{"compound": "ordered BaSe0.5Te0.5", "space_group": "P4/mmm, tetragonal", "method": "PBEsol+D3", "E − E(R-3m) [meV atom⁻¹]": 27.81}